Calculated properties

Zr₆FeAg₂ in P6̄2m was studied in r2SCAN, where its mean Bader basin volume (Zr) equals 18.7 Å³, its mean Bader basin volume (Fe) equals 20.0 Å³ and its mean Bader basin volume (Ag) equals 25.8 Å³.

Rh₃B₂ in R3̄c was studied in r2SCAN, where its mean Bader basin volume (Rh) equals 14.8 Å³ and its mean Bader basin volume (B) equals 6.3 Å³.